{"formula": "rhombohedral RhAuTe2", "sg": "R-3m, no. 166", "xc": "r2SCAN+rVV10", "D(EF) [per eV per atom]": 0.15}
{"formula": "tetragonal Ru2ScGe2", "sg": "I4/mmm, no. 139", "xc": "r2SCAN", "D(EF) [per eV per atom]": 0.51}